Computed values

AgAuF in P3m1 by r²SCAN -> volume 15 Å^3/atom
HfTe₄Cl₆ in P1̄ by r2SCAN+rVV10 -> Hf-site V_zz -9.86 ×10²¹ V/m², EFG asymmetry parameter η at the Hf site 0.13, size of the Hf NMR quadrupolar coupling C_Q 803 MHz, highest Hf NQR frequency 172 MHz
BaCo₂(AsO₄)₂ in R3̄ by r2SCAN+U -> compression modulus 67 GPa
CsLiZnTe₂ in I4̄m2 by WC -> minimum optical phonon frequency ω_min at the Γ point (imaginary modes negative) 54.68 cm⁻¹
Zr2Fe3Ni4 in C2/m by r2SCAN+rVV10 -> ρ 8.21 g/cm³, energy relative to competing phases 57 meV/atom, cohesion energy 5.39 eV atom⁻¹, DOS at the Fermi level 0.73 per eV per atom
ZnInVCl₆ in C2 by HSE -> calculated smallest valence-to-conduction band separation at the same k-point 1.73 eV
BaYAu₂Ge₂ in P3̄m1 by r²SCAN -> Ba-site V_zz -4.90 ×10²¹ V/m², EFG asymmetry parameter η at the Ba site 0.00, size of the Ba NMR quadrupolar coupling C_Q 27.9 MHz, highest Ba NQR frequency 14.0 MHz, Y-site V_zz 3.56 ×10²¹ V/m², EFG asymmetry parameter η at the Y site 0.00
LiZnPSe₄ in I4̄, calculated at 600 K by r2SCAN+rVV10 -> median mean free path (MFP) of heat-conducting phonons 15 nm, median group velocity v_g of the heat carriers 1.8 km/s, median lifetime of the phonons responsible for heat conduction 8.0 ps
Y4Al4O11 in P1 by HSE -> calculated smallest valence-to-conduction band separation at the same k-point 3.01 eV
Co₂₃B₆ in Fm3̄m, calculated at 300 K by r²SCAN -> cubic anharmonic force as a percentage of the harmonic force at classical thermal displacements 16, four-phonon scattering as a percentage of all scattering of heat-carrying phonons 5, tunnelling contribution as a percentage of thermal conductivity 7
P-3c1 Mg4Nb2O9(0001) on P-3m1 Ag2BaS2(0001) by r2SCAN+rVV10 with HSE06 band edges -> ΔE_v (Mg₄Nb₂O₉ relative to Ag₂BaS₂) -1.14 eV, ΔE_c (Mg₄Nb₂O₉ relative to Ag₂BaS₂) 2.12 eV
η2-CuAl in C2/m by the RPA on formation and cohesion (on r2SCAN's orbitals) -> formation energy in the random phase approximation -0.21 eV atom⁻¹, RPA atomization energy per atom 3.45 eV atom⁻¹; vs lab value: formation enthalpy = -39.9 kJ/mol (η2)